| Crystal | Space group | Functional | Elastic stiffness constant C44 [GPa] | ν_H | Polycrystalline longitudinal elastic wave velocity v_l [km s⁻¹] | Polycrystalline shear wave velocity [km s⁻¹] | Debye temperature from elastic wave velocities [K] |
|---|---|---|---|---|---|---|---|
| Ni8Nb | I4/mmm | MACE-MPA-0 (machine-learned potential) | 119.3 | 0.319 | 6.038 | 3.111 | 457.8 |